First-principles data

When Y₃ZrO (P4/mmm, tetragonal) is calculated with r2SCAN+rVV10, the conventional cell volume (5 atoms) is 115.5 Å³.
When BaAuO₂ (R3̄m, rhombohedral) is calculated with r2SCAN, the conventional cell volume (hexagonal axes, 12 atoms) is 279.0 Å³.